Calculated properties

Q: What does r2SCAN meta-GGA give for LiPdF5 (C2/c)?
A: The energy above hull is 47 meV/atom, the cohesive energy is 3.35 eV/atom and the density is 3.72 g/cm³.

Q: What does r2SCAN+rVV10 give for Rb5PdPoO2 (P4/mmm)?
A: The energy above hull is 15 meV/atom, the cohesive energy is 2.93 eV/atom, the density is 4.27 g/cm³ and the formation energy with spin-orbit coupling is -1.043 eV/atom.

Task: estimate the r2SCAN+rVV10 result for CsCuBr2Cl (I4/mmm).
Answer: energy above hull 0.0 meV/atom, cohesive energy 3.08 eV/atom and density 4.60 g/cm³

Task: estimate the r2SCAN+U result for GeVF5 (C2/c).
Answer: energy above hull 35 meV/atom and density 3.68 g/cm³

Task: estimate the r2SCAN+rVV10 result for NbAtCl3 (Immm).
Answer: energy above hull 26 meV/atom, density 4.67 g/cm³ and formation energy with spin-orbit coupling -1.264 eV/atom

Q: What does r2SCAN+U give for NiGaF6 (R-3)?
A: The energy above hull is 31 meV/atom and the density is 4.42 g/cm³.

Task: estimate the r2SCAN meta-GGA result for AgPtF6 (P-1).
Answer: energy above hull 0.0 meV/atom, cohesive energy 3.20 eV/atom, density 6.36 g/cm³ and formation energy with spin-orbit coupling -1.495 eV/atom

Task: estimate the r2SCAN+rVV10 result for C10H40Mn2N10S6Sn2 (P-1).
Answer: energy above hull 64 meV/atom, cohesive energy 3.88 eV/atom, density 1.92 g/cm³ and formation energy with spin-orbit coupling -0.299 eV/atom

Task: estimate the r2SCAN meta-GGA result for RbSr2RuO5 (Immm).
Answer: energy above hull 0.0 meV/atom, cohesive energy 4.94 eV/atom and density 5.30 g/cm³

Task: estimate the r2SCAN meta-GGA result for NaBN2H6 (sodium hydrazinidoborane) (P2_1/c).
Answer: energy above hull 218 meV/atom, cohesive energy 3.35 eV/atom and density 1.26 g/cm³

Q: What does r2SCAN meta-GGA give for SrIrTeO6 (P312)?
A: The energy above hull is 28 meV/atom, the cohesive energy is 4.73 eV/atom, the density is 6.51 g/cm³ and the formation energy with spin-orbit coupling is -1.602 eV/atom.

Q: What does r2SCAN+U give for Cs2PbCo3F12 (P-1)?
A: The energy above hull is 11 meV/atom, the density is 4.97 g/cm³ and the formation energy with spin-orbit coupling is -2.490 eV/atom.

Q: What does r2SCAN meta-GGA give for La8MgHf4O20 (Pm)?
A: The energy above hull is 76 meV/atom, the cohesive energy is 7.11 eV/atom, the density is 6.79 g/cm³ and the formation energy with spin-orbit coupling is -3.607 eV/atom.

Q: What does r2SCAN meta-GGA give for YBO3 (yttrium borate) (R-3c)?
A: The energy above hull is 32 meV/atom, the cohesive energy is 7.11 eV/atom and the density is 4.13 g/cm³.

Q: What does r2SCAN+rVV10 give for C13H12S2 (P21212)?
A: The energy above hull is 150 meV/atom, the cohesive energy is 4.97 eV/atom and the density is 1.45 g/cm³.

Task: estimate the r2SCAN+U+rVV10 result for NaTlNiCl6 (P-31c).
Answer: energy above hull 2 meV/atom, density 3.87 g/cm³ and formation energy with spin-orbit coupling -1.179 eV/atom

Task: estimate the r2SCAN+rVV10 result for Rb3MgCd2Br9 (P-3m1).
Answer: energy above hull 43 meV/atom, cohesive energy 2.90 eV/atom and density 4.29 g/cm³

Task: estimate the r2SCAN+rVV10 result for CsRb2AgS2 (Pnnm).
Answer: energy above hull 0.0 meV/atom, cohesive energy 3.00 eV/atom and density 3.92 g/cm³

Task: estimate the r2SCAN meta-GGA result for KVO2(HPO4) (Pbca).
Answer: energy above hull 0.0 meV/atom, cohesive energy 5.13 eV/atom and density 2.78 g/cm³

Q: What does r2SCAN meta-GGA give for Na3Sc2InSe6 (C2/m)?
A: The energy above hull is 16 meV/atom, the cohesive energy is 3.95 eV/atom and the density is 4.42 g/cm³.

Task: estimate the r2SCAN+U result for Li5MnO4 (P-1).
Answer: energy above hull 14 meV/atom and density 2.99 g/cm³

Task: estimate the r2SCAN meta-GGA result for Ag5PdF8 (I-4).
Answer: energy above hull 37 meV/atom, cohesive energy 3.06 eV/atom and density 7.09 g/cm³

Q: What does r2SCAN meta-GGA give for K2UTiO6 (Fm-3m)?
A: The energy above hull is 20 meV/atom, the cohesive energy is 5.88 eV/atom, the density is 5.69 g/cm³ and the formation energy with spin-orbit coupling is -3.022 eV/atom.

Q: What does r2SCAN meta-GGA give for Na5H7S4O18 (P-1)?
A: The energy above hull is 4 meV/atom, the cohesive energy is 4.08 eV/atom and the density is 2.43 g/cm³.

Task: estimate the r2SCAN+rVV10 result for (N2H5)(BF4) (C2/c).
Answer: energy above hull 115 meV/atom, cohesive energy 4.12 eV/atom and density 2.07 g/cm³

Q: What does r2SCAN+rVV10 give for K3InI4 (Cmmm)?
A: The energy above hull is 21 meV/atom, the cohesive energy is 2.78 eV/atom, the density is 3.60 g/cm³ and the formation energy with spin-orbit coupling is -1.364 eV/atom.

Task: estimate the r2SCAN+U result for KCoFe(PO4)2 (P2_1/c).
Answer: energy above hull 0.0 meV/atom and density 3.39 g/cm³

Task: estimate the r2SCAN meta-GGA result for MgScRhO4 (Imma).
Answer: energy above hull 9 meV/atom, cohesive energy 5.76 eV/atom and density 4.92 g/cm³

Task: estimate the r2SCAN+rVV10 result for C16H10FNOS (P-1).
Answer: energy above hull 300 meV/atom, cohesive energy 5.32 eV/atom and density 1.45 g/cm³

Q: What does r2SCAN+rVV10 give for C7H6S4 (P2_1/c)?
A: The energy above hull is 159 meV/atom, the cohesive energy is 4.68 eV/atom and the density is 1.72 g/cm³.

Task: estimate the r2SCAN+rVV10 result for LiSeBr4 (P-1).
Answer: energy above hull 55 meV/atom, cohesive energy 2.33 eV/atom and density 4.09 g/cm³

Task: estimate the r2SCAN meta-GGA result for crawfordite (Na3Sr(CO3)(PO4)).
Answer: energy above hull 10 meV/atom, cohesive energy 5.16 eV/atom and density 3.14 g/cm³
In experiments on Na3Sr(CO3)(PO4) (P21), the density is 3.05 g/cm³ (crawfordite, natural sample, about 0.81 Sr per formula).